DFT results

| Crystal | Symmetry | Case | Theory | Result |
|---|---|---|---|---|
| La<sub>2</sub>InO<sub>2</sub> | I4/mmm | - | Boltzmann equation in r2SCAN | mean phonon Γ/ω (r2SCAN, 300 K) 2.6 % |
| Mg<sub>3</sub>GeO<sub>5</sub> | P6<sub>3</sub>mc | - | Boltzmann equation in r2SCAN | mean phonon Γ/ω (r2SCAN, 300 K) 13.9 % |
| Cu<sub>2</sub>SnSe<sub>2</sub>S | Cc | temperature: 300 | Boltzmann equation in r2SCAN | mean phonon Γ/ω (r2SCAN, 300 K) 4.0 %; relative coherence contribution to the lattice thermal conductivity at 300 K (r2SCAN) 4.27 % |